Computed values

orthorhombic Hf2BC (Cmcm) by r²SCAN => unit cell volume (16 atoms) 205.4 Å³, volume per atom 12.84 Å³
rhombohedral Pb8Bi4IBr3 (R-3m) by GGA-PBEsol => unit cell volume (hexagonal axes) 1633 Å³, number of atoms in the cell 48
BaRhO2 (Cmcm) by r²SCAN => unit cell volume 270.6 Å³, number of atoms in the cell 16
rhombohedral ZrHf3Se8 (R-3m) by r²SCAN+rVV10 => unit cell volume (hexagonal axes, 36 atoms) 935.6 Å³
rhombohedral Na3Ag3NiF8 (R-3m) by r²SCAN+U => unit cell volume (hexagonal axes, 45 atoms) 627.3 Å³
K2Y4Cu4Se9 (C2/m) by r²SCAN => unit cell volume 908.6 Å³, number of formula units Z 2, volume per atom 23.91 Å³
cubic LaYSn6 (Fm-3m) by PET-OMAD-S (machine-learned potential) => unit cell volume (32 atoms) 828.4 Å³, volume per atom 25.89 Å³
tetragonal strontium metaniobate (SrNb2O6) (P4/mmm) by GGA-PBEsol => unit cell volume (9 atoms) 122.5 Å³
zincblende cadmium telluride (F-43m) by GGA-PBE => unit cell volume (8 atoms) 287.3 Å³
4H-GaN (P63mc) by HSE => unit cell volume 90.96 Å³, number of formula units Z 4
MgO2 (Cmcm) by r²SCAN => unit cell volume 121.2 Å³, number of atoms in the cell 12, volume per atom 10.10 Å³
orthorhombic Mn2AlGe2 (Cmmm) by r²SCAN => unit cell volume (Z = 20) 1688 Å³
monoclinic CuCdAlTe3 (Cm) by PET-MAD-S 1.6 (machine-learned potential) => unit cell volume (Z = 2) 357.4 Å³
cubic Lu6Al2N (Fm-3m) by r²SCAN+SOC => unit cell volume (Z = 4) 793.7 Å³
Sc5PTe5 (C2/m) by r²SCAN+rVV10 => unit cell volume (22 atoms) 564.5 Å³, volume per atom 25.66 Å³
trigonal Hf2TiS3Se3 (P3m1) by r²SCAN+rVV10 => unit cell volume 205.1 Å³, number of atoms in the cell 9
YSnN2 (R-3m) by r²SCAN+D3(BJ)-ATM => unit cell volume (hexagonal axes) 173.4 Å³, number of atoms in the cell 12
cubic HfZr3S8 (P-43m) by GGA-PBEsol => unit cell volume 239.0 Å³, number of formula units Z 1
Na2Se3 (Cmc21) by r²SCAN => unit cell volume 492.5 Å³, number of formula units Z 4
tetragonal Tl3CoF6 (I4/mmm) by PBE+U => unit cell volume (Z = 2) 380.0 Å³, volume per atom 19.00 Å³
K3AuO (Pm-3m) by r²SCAN => unit cell volume (5 atoms) 142.5 Å³
trigonal ZrHfNb2N4 (P3m1) by rVV10 => unit cell volume 93.56 Å³, number of formula units Z 1
tetragonal Sr2ZrSnO6 (P4mm) by rigid-ion Morse (force field) => unit cell volume 139.5 Å³, number of atoms in the cell 10
ZrW2 (Fd-3m) by EAM (force field) => unit cell volume (24 atoms) 444.3 Å³